- La3Ni2Ge2 (Immm): r2SCAN+rVV10 volume of the conventional unit cell (14 atoms) 327.2 Å³
- Au2InSi3 (P-4m2, no. 115): GGA-PBEsol volume of the conventional unit cell (Z = 1) 115.6 Å³
- Ti4GeSi (P-6m2, no. 187): GGA-PBE volume of the conventional unit cell (6 atoms) 92.80 Å³
- RuNiAl2 (P4/mmm, no. 123): GGA-PBEsol volume of the conventional unit cell (4 atoms) 49.83 Å³
- InGeGaTe3 (I4mm, no. 107): SCAN+rVV10 volume of the conventional unit cell 327.6 Å³, number of atoms in the cell 12, volume per atom 27.30 Å³
- Y2Ta2C3 (C2/m, no. 12): GGA-PBEsol volume of the conventional unit cell 212.3 Å³, number of formula units Z 2
- BaSr2Au3O6 (C2/m, no. 12): WC volume of the conventional unit cell 486.4 Å³, number of atoms in the cell 24, volume per atom 20.27 Å³
- MnSn4 (Im-3m): HSE volume of the conventional unit cell (Z = 2) 263.5 Å³